{"formula": "Pt-Ni-Zn compound Pt5NiZn4", "sg": "#123", "xc": "GGA-PBEsol", "unit cell volume (Z = 1) [Å³]": 137.6, "volume per atom [Å³]": 13.76}
{"formula": "ditantalum pentoxide", "sg": "#12", "xc": "GGA-PBEsol", "unit cell volume [Å³]": 250.9, "number of formula units Z": 2}